With PET-OMAD-S (machine-learned potential), we obtain for GaAlAsSb (space group R3m) a unit cell volume (hexagonal axes) of 307.5 Å³ and a number of formula units Z of 3.
With HSE06, we obtain for Na3LiMn2Br4Cl4 (space group Pm) a cell volume V (14 atoms) of 363.9 Å³.